Simulation summary

CoP3 [Im-3]
functional: B3LYP
conventional cell volume (32 atoms): 473.3 Å³

InGaN2 [P3m1]
functional: PET-OMat-S (machine-learned potential)
conventional cell volume: 55.63 Å³
number of formula units Z: 1

K2LiP [R3m]
functional: LDA
unit cell volume (hexagonal axes): 306.2 Å³
number of formula units Z: 3

Ta2W2Ru [P-1]
functional: PBEsol
unit cell volume: 79.62 Å³
number of formula units Z: 1

Ba2CoAgC [P4/mmm]
functional: r2SCAN
unit cell volume (Z = 1): 124.8 Å³
volume per atom: 24.96 Å³

ZrNb2N3 [C2/m]
functional: MACE-MPA-0 (machine-learned potential)
unit cell volume (Z = 4): 276.8 Å³

Fe3GeN [Cmcm]
functional: r2SCAN
unit-cell volume: 225.0 Å³
number of formula units Z: 4
volume per atom: 11.25 Å³

IrNiCu [I4mm]
functional: r2SCAN
unit cell volume: 73.20 Å³
number of atoms in the cell: 6
volume per atom: 12.20 Å³

In4As2PSb [P-42m]
functional: PBEsol
cell volume V (8 atoms): 232.4 Å³
volume per atom: 29.05 Å³

Nd2NiPdO5 [P2/m]
functional: r2SCAN
unit cell volume (Z = 2): 234.0 Å³
volume per atom: 13.00 Å³

ordered TaNbCTe0.5S0.5 [Pmm2]
functional: PET-MAD-S 1.6 (machine-learned potential)
cell volume V (8 atoms): 119.1 Å³

WMo2 [Fmmm]
functional: EAM (force field)
volume of the unit cell: 189.1 Å³
number of formula units Z: 4